crystal, symmetry, theory, remark, result
CdS, P3121, GGA-PBEsol, doubtful, unit cell volume (6 atoms) 131.8 Å³
orthorhombic RuIr2, Amm2, MS2, -, unit-cell volume 165.6 Å³; number of formula units Z 4; volume per atom 13.80 Å³
K5NaTe3, P-62m, GGA-PBE, -, unit cell volume 405.6 Å³; number of atoms in the cell 9
tetragonal TaW6, I4/mmm, EAM (force field), -, cell volume 225.3 Å³; number of atoms in the cell 14
bixbyite In2O3, Ia-3, r²SCAN, -, cell volume 1055 Å³; number of atoms in the cell 80
monoclinic PdIn2Se4, P2_1/c, r2SCAN+rVV10, -, unit-cell volume 344.8 Å³; number of formula units Z 2; volume per atom 24.63 Å³
hexagonal AuH, P6_3mc, optB88-vdW, -, unit cell volume (Z = 2) 51.61 Å³; volume per atom 12.90 Å³
hexagonal Tl3InGa2C3, P-62m, GGA-PBEsol, -, unit-cell volume 168.9 Å³; number of atoms in the cell 9
orthorhombic YPt2Si, Cmcm, r²SCAN, -, unit cell volume (Z = 4) 296.0 Å³
rhombohedral Gd3InO6, R-3, r²SCAN, -, unit cell volume (hexagonal axes) 903.6 Å³; number of formula units Z 6; volume per atom 15.06 Å³
La3Ga3Al8, Immm, r²SCAN, -, volume of the conventional unit cell 588.8 Å³; number of formula units Z 2
CdHg4Te5, I-4, Stillinger-Weber (force field), -, unit cell volume 675.2 Å³; number of formula units Z 2; volume per atom 33.76 Å³
cubic Cd4Te3Se, P-43m, OFR2, -, cell volume 261.0 Å³; number of atoms in the cell 8
rhombohedral CsLiSc2O4, R3m, r²SCAN, -, volume of the unit cell (hexagonal axes) 325.9 Å³; number of formula units Z 3; volume per atom 13.58 Å³
orthorhombic Ag3SeF2, Immm, SevenNet-0 (machine-learned potential), doubtful: it relaxed to a cell whose proportions differ from the given one's by over 8%, volume of the unit cell (Z = 2) 207.9 Å³
monoclinic Ba2CuAsO, P2_1/m, HSE, -, unit cell volume 246.7 Å³; number of formula units Z 2
AlB2-type HfB2, -, "r2SCAN, at 300 K with vibrations", -, volume of the unit cell (3 atoms) 29.94 Å³
hexagonal LuNiZn4, P-6m2, r²SCAN, -, unit cell volume (6 atoms) 91.74 Å³
SnHgSeTe, R3m, rVV10, -, "cell volume V (hexagonal axes, 12 atoms) 347.1 Å³"
hexagonal TlNpO2(CO3), P6_3/mmc, r2SCAN+U, -, unit cell volume (Z = 2) 244.5 Å³
tetragonal Ni3Te, I4/mmm, r²SCAN, -, volume of the unit cell 261.9 Å³; number of formula units Z 4; volume per atom 16.37 Å³
trigonal In3BP3Sb, P3m1, HSE, -, cell volume 193.0 Å³; number of atoms in the cell 8
rhombohedral PbZn(OH)6, R-3, r2SCAN+rVV10, -, "unit cell volume (hexagonal axes, Z = 12) 1458 Å³"
FrAu, Pm-3m, r²SCAN, -, volume of the unit cell 81.90 Å³; number of atoms in the cell 2